Calculated properties

| Formula | Space group | Case | Theory | Remark | Result |
|---|---|---|---|---|---|
| monoclinic AmVSi2O7 | C2 | - | HSE06 | - | size of the largest magnetic moment inside any americium atomic sphere 5.39 μB; size of the largest magnetic moment inside any vanadium atomic sphere 1.55 μB |
| orthorhombic Sc4CoGe8(113) surface | Pmm2 | no spin | r²SCAN | - | surface energy γ 1.0 J/m² |
| monoclinic Zn3CdSSeTe2 | Cm | - | rev-vdW-DF2 | doubtful: it includes the strain energy of another functional's geometry | E_form -0.5 eV per atom |
| monoclinic Na3Cd2AsO6 | C2/m | neodymium atom occupying a sodium lattice site, site 4g at 0 0.34 0, in the growth that favours it most | r2SCAN with HSE06 band edges | - | E_form at the VBM (q = +2) -3.26 eV; E_form at the VBM (q = 0) 1.82 eV |
| tetragonal BiAl2Se4 | P4/nnc | oxygen atom occupying a selenium lattice site, in the growth that favours it most | r2SCAN+rVV10 with HSE06 band edges | - | defect formation energy at mid-gap 1.45 eV |
| Hf3TeBr7 | Cm | - | HSE06 | - | calculated lowest direct bandgap 1.07 eV; bandgap calculated with spin–orbit coupling (SOC) 0.94 eV |
| orthorhombic Rb2CaI3Cl | Immm | - | DD-r2SCANH | - | calculated bandgap energy 6.5 eV |
| hexagonal Sr3FeN3 | P63/m | neutral missing nitrogen atom, 28-atom cell, from the pure elements | PBEsol | - | E_f 2.5 eV |